Computed values

| crystal | symmetry | system | method | remark | result |
|---|---|---|---|---|---|
| Ti4Ir5Cu | P4/mmm | - | r2SCAN meta-GGA | - | DOS at the Fermi level 0.69 per eV per atom |
| famatinite-type Cu3AsSe4 | - | - | r²SCAN + SOC | The undoped crystal's own electrons and holes change the coefficient by 10 μV/K or more up to 10²¹ per cm³ at 300 K, up to 10²¹ at 600 K and up to 10²¹ at 900 K, and the second set's often at heavier doping and lower temperature too. Those values hang on the overlap, and on giving electrons and holes the same relaxation time. r2SCAN can close a real gap. HSE06 gives these bands no gap | thermoelectric power of the undoped crystal parallel to the a axis at room temperature 15 uV/K; thermoelectric power of the undoped crystal parallel to the a axis at 600 K 23 uV/K; thermoelectric power of the undoped crystal parallel to the a axis at 900 K 28 uV/K; intrinsic Seebeck coefficient along the c axis at room temperature 40 uV/K; intrinsic Seebeck coefficient along the c axis at 600 K 69 uV/K; intrinsic Seebeck coefficient along the c axis at 900 K 86 uV/K |
| MgAlB4 | Cmmm | - | r2SCAN meta-GGA | - | theoretical density 2.82 g cm⁻³; decomposition energy ΔE_d (compound minus competing phases) 53 meV/atom; cohesion energy 5.13 eV/atom; DOS at E_F 0.08 per eV per atom |
| Ca2Al3O6F | P-1 | - | r2SCAN meta-GGA | - | electron effective mass at 3° from [01−1] 0.46 m₀; electron effective mass at 17° from [011] 0.47 m₀; electron effective mass at 8° from the a axis 0.49 m₀ |
| MgPdSi2 | P21/m | - | r2SCAN meta-GGA | - | reflectivity at 450 nm 48 %; reflectivity at 550 nm 49 %; reflectivity at 633 nm 47 %; reflectivity at 650 nm 46 % |
| Y4Ag4Se3STe4 | Pm | - | MACE-MPA-0 (machine-learned potential) | - | volume per atom 27.4 Å^3/atom |
| Lu3Y13O24 | C2 | - | r2SCAN meta-GGA | - | single-crystal elastic constant C11 246 GPa; single-crystal elastic constant C12 114 GPa; single-crystal elastic constant C13 94.7 GPa; single-crystal elastic constant C22 227 GPa; single-crystal elastic constant C23 115 GPa; single-crystal elastic constant C33 247 GPa |
| CsErZnTe3 | Cmcm | - | r²SCAN+rVV10 | - | energy separation between the two highest valence bands 0.11 eV |
| C6H2B2Cl2Se4 | P-1 | -2% (001) biaxial strain | HSE06+D3(BJ) | - | calculated band gap E_g 3.81 eV |
| Ca3Mg2Al7 | R-3m | - | r2SCAN meta-GGA | - | reflectivity at 450 nm 64 %; reflectivity at 550 nm 64 %; reflectivity at 633 nm 62 %; reflectivity at 650 nm 62 % |
| CdPo | F-43m | holes | HSE06 + SOC | - | highest power factor normalised by the relaxation time at room temperature 3.8 ×10¹⁰ W/(m K² s); highest power factor normalised by the relaxation time at 600 K 11 ×10¹⁰ W/(m K² s); highest power factor normalised by the relaxation time at 900 K 20 ×10¹⁰ W/(m K² s) |
| VMo3Ga2C2 | P3m1 | - | r2SCAN meta-GGA | - | ε_2 at 3 eV excluding the intraband (Drude) term 19; ε_2 at 5 eV excluding the intraband (Drude) term 9.9 |